Computed values

Formula, Space group, System, Functional, Remark, Result
huntite-type HoAl3B4O12, -, "substitutional nitrogen impurity at the oxygen site (N_O), site multiplicity 9, Wyckoff letter e, coordinates 0.59 0 0.5", HSE, further charges may be stable; 4f levels left out, transition level ε(-1/0) measured from the VBM 2.78 eV; transition level ε(-1/0) measured down from the CBM 4.74 eV
rhombohedral SrNi2As2O8, #148, -, r²SCAN+U, -, energy offset ΔE to the next same-spin valence band 0.02 eV
P4/nmm WO3(001) on P-1 HfZrO4(001) [baddeleyite (001)], -, -, r²SCAN+rVV10 with HSE06 band edges, -, VBO (WO3 − HfZrO4) -0.752 eV; CBO (WO3 − HfZrO4) -4.46 eV
Ag2ScSn3Te6, C2/m, -, r²SCAN+rVV10, -, average Bader volume of Ag 20.9 Å^3; average Bader volume of Sc 12.2 Å^3; average Bader volume of Sn 24.5 Å^3; average Bader volume of Te 35.7 Å^3
triclinic CoGd7I12, #1, evaluated at temperature T = 600 K, r²SCAN+rVV10, -, κL 0.37 W/m-K; phonon thermal conductivity of the isotopically pure crystal 0.37 W/m-K; κL at 100 nm grain size 0.33 W/m-K; thermal diffusivity α (lattice only) 0.33 mm²/s; constant-volume volumetric heat capacity ρc_v 1.13 MJ/(m³ K); heat-capacity-weighted anharmonic linewidth-to-frequency ratio in percent 4.9
monoclinic Ti2ZrPb3O9, #8, -, r²SCAN, -, second-order elastic constant C46 -5.3 GPa
orthorhombic GaIn6Ca2, #65, -, r²SCAN, -, ωp 5.57 eV; Fermi velocity vF (rms) 8.41 ×10⁵ m/s; resistivity–mean free path product (ρλ) 13.9 ×10⁻¹⁶ Ω m²; lowest Drude plasma frequency 5.05 eV; largest intraband plasma frequency 6.44 eV; resistivity scaling figure of merit ρλ for the best axis 10.6 ×10⁻¹⁶ Ω m²
SrCa2Pd2Pt7, R-3m, -, r²SCAN, -, second-order elastic constant C11 250 GPa; second-order elastic constant C12 110 GPa; second-order elastic constant C13 96.9 GPa; second-order elastic constant C33 264 GPa; second-order elastic constant C44 53.4 GPa; second-order elastic constant C14 11.4 GPa
monoclinic MnRb2Br4, #11, -, r²SCAN+U+rVV10, -, formation energy per atom -1.68 eV atom⁻¹
tetragonal IrRhFe14, #123, -, r²SCAN with spin–orbit coupling, -, magnetic anisotropy constant K -1.27 MJ/m³; magnetocrystalline energy -0.11 meV per magnetic atom; net spin magnetization 2.39 T
rhombohedral Zn2Be2MgS5, #160, biaxially strained by -3% in the (10-10) plane, r²SCAN0, -, calculated lowest direct band-gap energy E_dir 5.131 eV
Y4Ru2Au, R-3m, -, r²SCAN, -, per-atom electron population of the occupied Y(4d) states 2.0; EF-referenced center of mass of the occupied Y 4d partial DOS -1.79 eV; per-atom electron population of the occupied Ru(4d) states 7.6; EF-referenced center of mass of the occupied Ru 4d partial DOS -1.59 eV; per-atom electron population of the occupied Au(5d) states 9.5; EF-referenced center of mass of the occupied Au 5d partial DOS -5.28 eV
ZnAl2(SeO3)4, Pc, -, HSE, -, calculated band-gap energy 5.44 eV
monoclinic NpAcSr2N4, #10, -, r²SCAN, -, mean atoms-in-molecules (AIM) charge on Sr 1.43 e; mean atoms-in-molecules (AIM) charge on Ac 1.94 e; mean atoms-in-molecules (AIM) charge on Np 2.18 e; mean atoms-in-molecules (AIM) charge on N -1.75 e
orthorhombic WBaO4, #63, p-type carriers, r²SCAN with spin–orbit coupling, -, thermopower at 900 K for a doping level of 1e+18 cm⁻³ 883 μV K⁻¹; thermopower at 900 K for a doping level of 1e+19 cm⁻³ 684 μV K⁻¹; thermopower at 900 K for a doping level of 1e+20 cm⁻³ 486 μV K⁻¹; thermopower at 900 K for a doping level of 1e+21 cm⁻³ 288 μV K⁻¹
Ba2Yb(BO3)2Cl, P21/m, at 300 K, r²SCAN, -, cubic force at classical thermal amplitudes (% of harmonic) 14; percentage contribution of four-phonon processes to the scattering of heat-carrying phonons 11; Wigner coherence term as a percentage of total κL 18